Calculated properties

Q: What does LDA give for Na₂Ni₂CS in P4mm?
A: The conventional cell volume (6 atoms) is 95.97 Å³.

Q: What does r2SCAN give for Hf₂FeRu in P4/mmm?
A: The conventional cell volume (Z = 1) is 64.96 Å³.

Task: estimate the r2SCAN result for Ca₆AsN₂Br₃ in C2/m.
Answer: conventional cell volume 549.8 Å³ and number of formula units Z 2

Q: What does MACE-MPA-0 (machine-learned potential) give for RbNa₂Bi in Cmcm?
A: The conventional cell volume is 677.8 Å³, the number of formula units Z is 4 and the volume per atom is 42.36 Å³.

Q: What does rVV10 give for SnReS2Se2 in P-6m2?
A: The conventional cell volume is 133.7 Å³ and the number of atoms in the cell is 6.

Q: What does PBEsol give for Cu3BiS4 in P-43m?
A: The conventional cell volume is 158.7 Å³ and the number of atoms in the cell is 8.

Task: estimate the PBEsol result for Zn₅Te₄S in I4̄m2.
Answer: conventional cell volume 519.8 Å³ and number of formula units Z 2

Q: What does r2SCAN+rVV10 give for BiPt₂Te₂ in P6₃/mmc?
A: The conventional cell volume (Z = 2) is 240.7 Å³ and the volume per atom is 24.07 Å³.

Task: estimate the N12 result for NaNbF₃ in Imma (remark: doubtful: the cells may be in different spin or electronic states, so their differences needn't come from the stated change).
Answer: conventional cell volume (20 atoms) 246.5 Å³

Q: What does r2SCAN give for rock-salt MgS?
A: The conventional cell volume (8 atoms) is 140.0 Å³.

Task: estimate the MACE-MPA-0 (machine-learned potential) result for WMoPtAl₉ in P312.
Answer: conventional cell volume 181.5 Å³ and number of atoms in the cell 12

Task: estimate the r2SCAN+rVV10 result for ScZr₂Zn₆ in P6/mmm.
Answer: conventional cell volume (9 atoms) 151.8 Å³ and volume per atom 16.86 Å³